According to PBEsol+DMFT, CaPdAgSi2 (#119) has an electronic heat capacity coefficient γ of 4.880 mJ/(mol K²). At the PBEsol+DMFT level, NiPt (001) (#141) (5.7 Å film) shows an electronic heat capacity coefficient γ of 25.24 mJ/(mol K²). According to PBEsol+DMFT, Ti3Fe2Ga3 (#189) has an electronic heat capacity coefficient γ of 17.736 mJ/(mol K²). At the PBEsol+DMFT level, hcp Ni (10-11) (7.5 Å film) shows an electronic heat capacity coefficient γ of 33.00 mJ/(mol K²).